Simulation summary

We ran r²SCAN on GaO(OH) (Cm) and found that its cell volume V is 330.8 Å³, its number of formula units Z is 10 and its volume per atom is 8.270 Å³.
We ran r²SCAN on cubic InAgPdGd (#216) and found that its cell volume V (16 atoms) is 328.3 Å³ and its volume per atom is 20.52 Å³.
When cubic germanium tetrafluoride (GeF4) (#217) is calculated with LDA, the cell volume V is 134.6 Å³, the number of atoms in the cell is 10 and the volume per atom is 13.46 Å³.
When SrCrCl4 (I4/mcm) is calculated with r2SCAN+rVV10, the cell volume V is 607.2 Å³ and the number of atoms in the cell is 24.
We ran r2SCAN+rVV10 on rhombohedral SnLa7Cl12 (#148) and found that its cell volume V (hexagonal axes) is 1779 Å³, its number of atoms in the cell is 60 and its volume per atom is 29.65 Å³.
When monoclinic RbFrSe2S2 (#12) is calculated with SG4, the cell volume V is 377.4 Å³ and the number of atoms in the cell is 12.
When Ca3ScAlSb4 (C2/m) is calculated with r²SCAN, the cell volume V (Z = 4) is 1037 Å³.
We ran PET-MAD-S 1.6 (machine-learned potential) on tetragonal Pt2HfMgSb2 (#122) and found that its cell volume V is 511.3 Å³, its number of atoms in the cell is 24 and its volume per atom is 21.31 Å³.